DFT results

Nb₃Mo₂ (space group #164) was studied in r2SCAN+rVV10, where its volume of the conventional unit cell (5 atoms) equals 86.60 Å³ and its volume per atom equals 17.32 Å³.
Within r2SCAN+rVV10, RbAg₂TaTe₄ (space group #40) is found to have a volume of the conventional unit cell of 1106 Å³ and a number of formula units Z of 4.
LuBiO₃ (space group #148) was studied in GGA-PBEsol, where its volume of the conventional unit cell (hexagonal axes) equals 441.6 Å³, its number of atoms in the cell equals 30 and its volume per atom equals 14.72 Å³.
Within MACE-MPA-0 (machine-learned potential), Zr₃O₂ (space group #167) is found to have a volume of the conventional unit cell (hexagonal axes, Z = 6) of 447.9 Å³.